Simulation summary

DFT-r2SCAN run on V4GeTe8 (F-43m) (remark: doubtful) finished: unit-cell volume = 1406 Å³, number of formula units Z = 4, volume per atom = 27.05 Å³
r2SCAN+rVV10 run on Na2HgSn2F12 (R-3) finished: unit-cell volume (hexagonal axes) = 713.5 Å³, number of formula units Z = 3, volume per atom = 13.99 Å³
PW91 run on AlBN2 (P3m1) finished: unit-cell volume = 33.57 Å³, number of formula units Z = 1
r2SCANh run on AlNaS2 (I4/mcm) finished: unit-cell volume = 318.2 Å³, number of formula units Z = 4